Simulation summary

crystal; symmetry; functional; result
Ba2PtCu6Ga; R-3m; r2SCAN; "modulus of elasticity in shear 20.7 GPa; Young modulus 56.9 GPa; Poisson ratio 0.37; density 7.72 g/cm³; K 74.2 GPa; universal anisotropy factor AU 4.2"
trigonal RbCrGe₂Cl₈; P3̄; r2SCAN+U+rVV10 shifted to the HSE06 gap; "long-wavelength refractive index 1.98; electronic part of the relative permittivity (εel) 3.92; n at 589 nm 2.05; birefringence Δn at long wavelengths 0.044; birefringence at 589 nm 0.063; Abbe number 18"